Calculated properties

formula & symmetry & theory & absorption of a small sphere in water (400 to 700 nm) [μm²/μm³] & absorption of a small sphere in water (700 to 1350 nm) [μm²/μm³] \\
\hline
NiTaSe3 & No. 40 & r²SCAN+rVV10 & 16 & 7.4 \\
AuAg4Li4 & No. 139 & r2SCAN & 40 & 2.1 \\
Bi2Au3Sb2 & No. 12 & r²SCAN+rVV10 & 14 & 3.2 \\
Bi2RhCa & No. 129 & r²SCAN+rVV10 & 24 & 4.7 \\
Au3RhZr2 & No. 99 & r2SCAN & 8.7 & 4.8 \\
Al3Ni5 & No. 55 & r2SCAN & 23 & 4.4 \\
Zn2AgMo & No. 123 & r2SCAN & 13 & 5.0 \\
MgBi2Ba3O9 & No. 164 & r2SCAN & 6.1 & 3.0 \\